DFT results

Compound	Space group	System	Method	Result
triclinic intermetallic Co13Ir2	No. 2	-	DFT-r2SCAN	shear elastic modulus 107 GPa; E-modulus 274 GPa
trigonal molybdenum tantalum niobium carbide MoTa3Nb2C3	No. 156	-	DFT-r2SCAN	atomic volume 14 Å^3/atom
Eu(OH)2Br	P21/m	-	DFT-HSE06	calculated band gap 1.8 eV
hexagonal magnesium hafnium telluride MgHfTe2	No. 194	-	DFT-PBEsol	atomic volume 24 Å^3/atom
tetragonal Ca4SbAsO	No. 107	at 300 K	DFT-r2SCAN	ω at 50% κ_ph accumulation (100 nm grains) 72 1/cm; ω at 90% κ_ph accumulation (100 nm grains) 243 1/cm
Sc2MgIr4In	P4/mmm	-	DFT-r2SCAN	ħΩ_p 5.3 eV; Fermi velocity v_F (rms) 0.74 ×10⁶ m/s; ω_log 16 meV; ħω̄_2 21 meV; λ⟨ω²⟩ 59 meV²; phonon energy ħω where cumulative λ(ω) reaches λ/2 14 meV
Y2Ni3AuGe4	P-4m2	-	DFT-r2SCAN	maximum ρλ over the transport axes 19.0 ×10⁻¹⁶ Ω m²
orthorhombic silver chromium zirconium selenide AgCrZrSe4	No. 74	-	r2SCAN shifted to the HSE06 gap	calculated energy difference ΔE (absorption onset minus band gap) 0.09 eV; direct absorption edge (α = 10 μm⁻¹) 1.63 eV; optical absorption coefficient for vertical transitions at a wavelength of 589 nm 18 per μm; theoretical maximum power conversion efficiency of a 0.5 μm thick solar cell from direct absorption 28.6 %